First-principles data

Calculations on Co1 Ir3 [Cmmm, No. 65] with PET-OMat-S (machine-learned potential) yield a volume of the conventional unit cell (Z = 2) of 110.0 Å³.

With PBEsol, we obtain for aluminium arsenide a volume of the conventional unit cell (Z = 4) of 183.4 Å³ and a volume per atom of 22.93 Å³.

Calculations on Hg2 Mn2 Se1 Te3 [P3m1, No. 156] with r2SCAN (remark: not the ground state) yield a volume of the conventional unit cell of 258.9 Å³ and a number of formula units Z of 1.

With r2SCAN, we obtain for Al2 O7 Sb2 Sr1 [R32, No. 155] a volume of the conventional unit cell (hexagonal axes) of 581.0 Å³ and a number of atoms in the cell of 36.

With r2SCAN, we obtain for Sr2Ir2Sn [C2/c] a volume of the conventional unit cell of 495.8 Å³, a number of formula units Z of 4 and a volume per atom of 24.79 Å³.

Calculations on cubic WSnO4 with PBEsol yield a volume of the conventional unit cell (Z = 4) of 386.7 Å³ and a volume per atom of 16.11 Å³.

Calculations on Ga2 Pd3 [R-3m, No. 166] with r2SCAN yield a volume of the conventional unit cell (hexagonal axes, 15 atoms) of 220.1 Å³ and a volume per atom of 14.67 Å³.

Calculations on dialuminum triselenide [Cc, No. 9] with HSE06 yield a volume of the conventional unit cell of 509.1 Å³ and a number of formula units Z of 4.

With r2SCAN, we obtain for manganese orthoborate [Pnnm, No. 58] a volume of the conventional unit cell (Z = 2) of 227.7 Å³.

Calculations on Cu4 In1 Sn1 [F-43m, No. 216] with r2SCAN yield a volume of the conventional unit cell (Z = 4) of 359.0 Å³ and a volume per atom of 14.96 Å³.

With PET-OMAD-S (machine-learned potential), we obtain for zirconium(III) nitride [P6_3/mmc, No. 194] a volume of the conventional unit cell of 49.01 Å³ and a number of atoms in the cell of 4.

With PET-OMat-S (machine-learned potential), we obtain for Al5 Ga1 N5 Sb1 [P3m1, No. 156] a volume of the conventional unit cell (Z = 1) of 168.6 Å³.

With PET-MAD-S 1.6 (machine-learned potential), we obtain for F4 Na3 Rb1 [Cmmm, No. 65] a volume of the conventional unit cell of 237.9 Å³ and a number of formula units Z of 2.

Calculations on L12 NiPt3 with optB88-vdW yield a volume of the conventional unit cell of 58.67 Å³ and a number of formula units Z of 1.

Calculations on Al2 Y1 [I4/mmm, No. 139] with optB88-vdW yield a volume of the conventional unit cell of 129.4 Å³ and a number of formula units Z of 2.

Calculations on simple cubic elemental bismuth with r2SCAN yield a volume of the conventional unit cell of 34.53 Å³ and a number of atoms in the cell of 1.